DFT results

We ran r2SCAN+rVV10 on ZnHSe [No. 12] and found that its effective hole mass for density of states calculations is 3.1 m0, its hole effective density of states (Nv) at 300 K is 1.3e+20 per cm³ and its E(VB) − E(VB−1) is 0.00 eV.

We ran r2SCAN+rVV10 on NbSe2ICl [P-1] and found that its effective hole mass for density of states calculations is 5.4 m0, its hole effective density of states (Nv) at 300 K is 3.2e+20 per cm³ and its E(VB) − E(VB−1) is 0.51 eV.

When vanadium pentoxide [No. 14] is calculated with r2SCAN+rVV10, the effective hole mass for density of states calculations is 12 m0, the hole effective density of states (Nv) at 300 K is 9.9e+20 per cm³ and the E(VB) − E(VB−1) is 0.00 eV.